According to r2SCAN, Hg3OCl4 (P2_13) has a second-order elastic constant C11 of 28.7 GPa, a second-order elastic constant C12 of 18.3 GPa and a second-order elastic constant C44 of 10.0 GPa. According to r2SCAN, FeNi9Zn2 (P4/mmm) has a second-order elastic constant C11 of 259 GPa, a second-order elastic constant C12 of 166 GPa, a second-order elastic constant C13 of 167 GPa, a second-order elastic constant C33 of 256 GPa, a second-order elastic constant C44 of 131 GPa and a second-order elastic constant C66 of 132 GPa. At the r2SCAN level, HfZrNiAs (P2_1/m) shows a second-order elastic constant C44 of 116 GPa, a second-order elastic constant C55 of 81.1 GPa, a second-order elastic constant C66 of 101 GPa, a second-order elastic constant C15 of -9.5 GPa, a second-order elastic constant C25 of 3.4 GPa and a second-order elastic constant C35 of -12.5 GPa. According to r2SCAN, Ca3NiP4 (Immm) has a second-order elastic constant C44 of 46.9 GPa, a second-order elastic constant C55 of 32.5 GPa and a second-order elastic constant C66 of 23.4 GPa. According to r2SCAN, MgIr2Cu (C2/m) has a second-order elastic constant C46 of 31.7 GPa. At the r2SCAN level, Hf2Pd2InBi (I-42d) shows a second-order elastic constant C11 of 184 GPa, a second-order elastic constant C12 of 93.9 GPa, a second-order elastic constant C13 of 92.3 GPa, a second-order elastic constant C33 of 180 GPa, a second-order elastic constant C44 of 62.2 GPa and a second-order elastic constant C66 of 61.4 GPa. According to r2SCAN, Sc3TeSe (P2_1/m) has a second-order elastic constant C46 of -1.7 GPa. According to r2SCAN, LaBiO2Se (P21/m) has a second-order elastic constant C46 of -7.7 GPa.